formula, space group, functional, density ρ [g cm⁻³], signed distance to the hull of all other phases (positive above) [meV/atom], E_coh [eV per atom], electronic density of states at the Fermi level N(EF) [per eV per atom], expt.
CeNiSi2, "Cmcm, no. 63", r²SCAN, 6.20, -42, 5.34, 0.88, "density 6.12 g/cm³ (CeNiSi2 type, X-ray density, X-ray diffraction)"